Simulation summary

[r2SCAN] Mg₄SnO₅ (space group No. 79): unit cell volume = 229.6 Å³, number of atoms in the cell = 20
[rev-vdW-DF2] Pd2AlI (space group I4/mmm): volume of the conventional unit cell (16 atoms) = 340.0 Å³, volume per atom = 21.25 Å³
[MACE-MPA-0 (machine-learned potential)] Ag₆Al (space group No. 12): unit cell volume (Z = 2) = 245.9 Å³
[r2SCAN] Zr₃Bi (space group No. 223): unit-cell volume (Z = 2) = 184.2 Å³